1. Ca3RuO6 in P2_1/c: r2SCAN+U (remark: the magnetic order is undecided) max. atomic moment 1.22 μB, magnetization 0.18 T, modulus of the electron spin polarization P(EF) 100 %, energy change from FM to the most stable non-FM ordering 3 meV per magnetic atom